Computed values

AuPd2Sc2 (#127) was studied in r2SCAN meta-GGA, where its mean Bader charge (Sc) equals 1.65 e, its mean Bader charge (Pd) equals -1.20 e and its mean Bader charge (Au) equals -0.91 e. Br5Cs3Mn (#140) was studied in r2SCAN+U+rVV10 (remark: the magnetic order is undecided), where its largest atomic moment equals 4.40 μB, its magnetisation equals 0.17 T and its lead of parallel spins over the best other order equals 0.0 meV per magnetic atom. AsCu2Li4S8Sb (#8) was studied in r2SCAN meta-GGA, where its magnetic moment equals 0.00 μB per atom. As4GeSr3 (#62) was studied in r2SCAN+rVV10, where its electron density of states mass equals 2.0 m_e, its effective density of conduction states at 300 K equals 7.2e+19 per cm³, its distance to the next conduction band equals 0.00 eV, its hole mass equals 0.34 m_e, its hole density of states mass equals 0.81 m_e and its effective density of valence states at 300 K equals 1.8e+19 per cm³. N(Te) in In2SeTe3Zn (#1) (position 1a, x/a = 0.39, y/b = 0.36, z/c = 0.73) was studied in r2SCAN+rVV10 with HSE06 band edges (remark: further charges may be stable), where its unpaired electrons (charge 0) equals 1 and its unpaired electrons (charge -1) equals 0.00. Within r2SCAN meta-GGA, BC2La2 (#12) is found to have an interband ε2 (0.5 eV) of 15, an interband ε2 (0.75 eV) of 11, an interband ε2 (1 eV) of 5.6, an interband ε2 (1.25 eV) of 4.5, an interband ε2 (1.5 eV) of 4.5 and an interband ε2 (2 eV) of 4.3. The (10-11) surface of BaCu2Si (R-3m) (ending in half a plane of Si over Cu) was studied in r2SCAN meta-GGA, where its tensile surface stress averaged over directions equals 0.3 N/m. The (20-1) surface of FeHC5O4 (C2/m) (ending in O over O and Fe2H2C10O4) was studied in r2SCAN meta-GGA, where its work function equals 4.53 eV. Within DFT (PBEsol), AsIn6N2P3 (#156) is found to have a bulk modulus of 74 GPa. Within r2SCAN+rVV10, NaCu2VSe4 (P-42m) is found to have an energy above hull of 40 meV/atom, a cohesive energy of 3.83 eV/atom and a density of 4.02 g/cm³. Within r2SCAN meta-GGA, BCFeZr (#129) is found to have an electrons per atom (filled shells, Zr 4d) of 2.7, a band centre from the Fermi level (filled shells, Zr 4d) of -3.91 eV, an electrons per atom (filled shells, Fe 3d) of 6.8, a band centre from the Fermi level (filled shells, Fe 3d) of -2.58 eV, an electrons per atom (filled shells, B 2p) of 2.7 and a band centre from the Fermi level (filled shells, B 2p) of -4.68 eV. The (10-1) facet of Bi3S6Sb (#11) (terminated by S over Bi, from the bulk band edges) was studied in r2SCAN+rVV10, where its surface ionization energy equals 5.67 eV. Within r2SCAN meta-GGA, H(i)^{×} in Cu4RhTa (#216) (24-atom supercell) is found to have a largest shift of a host atom of 0.120 Å. CuO5PuSr (#15) was studied in r2SCAN meta-GGA, where its states at Fermi level with spin-orbit coupling equals 0.08 per eV per atom. AsBiCa4O (#107) was studied in r2SCAN meta-GGA, where its electron Frohlich coupling equals 0.904, its electron polaron binding equals 28 meV, its electron polaron mass equals 0.33 m_e, its hole Frohlich coupling equals 1.11, its hole polaron binding equals 35 meV and its hole polaron mass equals 0.53 m_e. InLa4Pd12 (#229) was studied in r2SCAN meta-GGA, where its unscreened plasma energy of free electrons equals 2.87 eV, its lowest plasmon equals 10.11 eV, its sunlight absorbed by an opaque piece equals 49 %, its daylight through a 10 nm film equals 24 % and its mean interband ε2 from 800 to 2500 nm equals 27. Within r2SCAN meta-GGA, AgIn3Zn (#11) is found to have a width of hyperbolic range of 0.00 eV and a mean interband ε2 from 800 to 2500 nm of 74. Within r2SCAN meta-GGA, CuSc (#63) is found to have a plasma frequency of 3.48 eV, a rms Fermi velocity of 3.15 ×10⁵ m/s, a resistivity times mean free path of 13.9 ×10⁻¹⁶ Ω m², a lowest plasma frequency of 2.80 eV, a highest plasma frequency of 3.86 eV and a resistivity times mean free path along best axis of 12.1 ×10⁻¹⁶ Ω m². Ga2In3P2Sb3 (#160) (-1% uniaxial strain parallel to [0001]) was studied in r2SCAN meta-GGA, where its volume equals 28.8 Å³ per atom. TmPt2 (Fd-3m) was studied in r2SCAN meta-GGA, where its unscreened plasma energy of free electrons equals 3.97 eV, its lowest plasmon equals 12.35 eV, its sunlight absorbed by an opaque piece equals 42 %, its daylight through a 10 nm film equals 12 % and its mean interband ε2 from 800 to 2500 nm equals 36. Al4Pt3TiY2 (#115) was studied in r2SCAN meta-GGA, where its electrons per atom (filled shells, Y 4d) equals 2.0, its band centre from the Fermi level (filled shells, Y 4d) equals -2.35 eV, its electrons per atom (filled shells, Ti 3d) equals 2.9, its band centre from the Fermi level (filled shells, Ti 3d) equals -1.39 eV, its electrons per atom (filled shells, Pt 5d) equals 9.0 and its band centre from the Fermi level (filled shells, Pt 5d) equals -3.98 eV. CaNa2NpTe4 (#10) was studied in r2SCAN+rVV10 shifted to the HSE06 gap, where its calculated onset above band gap equals 0.36 eV, its onset of direct absorption at 10 per μm equals 1.77 eV, its direct absorption at 589 nm equals 12 per μm and its efficiency of an ideal solar cell 0.5 μm thick by direct absorption equals 23.5 %. CuLa4Pt3 (#6) was studied in r2SCAN meta-GGA, where its shear modulus equals 19.5 GPa, its Young's modulus equals 54.0 GPa, its Poisson ratio equals 0.38, its density equals 9.90 g/cm³, its hydrostatic bulk modulus equals 77.6 GPa and its universal anisotropy index equals 0.31. Within r2SCAN + SOC, Bi2Se4Sr (#166) is found to have a r2SCAN gap with the coupling of 0.35 eV. parkerite-type Bi2Rh3Se2 was studied in r2SCAN meta-GGA, where its elastic constant (C44) equals 28.0 GPa, its elastic constant (C55) equals 18.8 GPa, its elastic constant (C66) equals 37.9 GPa, its elastic constant (C15) equals 2.7 GPa, its elastic constant (C25) equals -3.4 GPa and its elastic constant (C35) equals -0.1 GPa. The (100) facet of MgO2Zn (#51) (14.8 Å thin film) was studied in DFT-LDA, where its surface ionization energy equals 5.53 eV. AsO4P (#11) was studied in HSE06 hybrid DFT, where its electronic permittivity equals 3.24, its refractive index equals 1.80, its birefringence equals 0.248, its reflectance below the gap equals 0.082 and its electronic polarisability equals 7.71 Å³ per formula unit. Within HSE06 hybrid DFT, BaCaO5Sr3 (#8) is found to have an elastic Debye temperature of 421.4 K. Within r2SCAN meta-GGA, Mg2Sb (#129) is found to have a states at the Fermi level per eV per atom of its element (Sb 5s) of 0.047 and a states at the Fermi level per eV per atom of its element (Sb 5p) of 0.22. Within r2SCAN+U, B2NiO6Sr2 (#12) is found to have a nearest neighbours (B–O) of 1.37 Å, a nearest neighbours (Ni–O) of 2.07 Å and a nearest neighbours (Sr–O) of 2.57 Å. Within DFT (PBEsol), Mg4Pd5Sn4 (P-43m) (wavelength: 633, thickness: 10) is found to have a least plasma energy over polarisations of 5.98 eV, a ratio of the second-greatest to the greatest of the three principal plasma energies of 1, a width of the clear window above the lowest plasmon of 0.00 eV, a reflectance at 633 nm of 82 %, a plasmonic quality −ε1/ε2 at 633 nm of 2.93 and a lightness L* of 78. Within HISS, InSn (#59) is found to have a calculated band gap of 0.00 eV. Experiment gives InSn (phase not stated) a band gap of 0 eV (a metal, no gap).